Task: estimate the rVV10 result for ZrTiVTe$_6$ (No. 8) (remark: not the ground state).
Answer: unit cell volume 529.6 Å³ and number of atoms in the cell 18